First-principles data

Within GGA-PBEsol, Cs4RhO4 (space group C2/m, no. 12) is found to have a unit cell volume (Z = 2) of 427.5 Å³ and a volume per atom of 23.75 Å³.

Within r²SCAN, delafossite AgScO2 (space group R-3m) is found to have a conventional cell volume (hexagonal axes) of 165.8 Å³ and a number of formula units Z of 3.

Within GGA-PBEsol, CdO (space group Fm-3m) is found to have a unit cell volume of 104.2 Å³ and a number of atoms in the cell of 8.

Within GGA-PBEsol, Tl5In3Zr2Te8 (space group P1, no. 1) is found to have a unit-cell volume of 557.4 Å³ and a number of atoms in the cell of 18.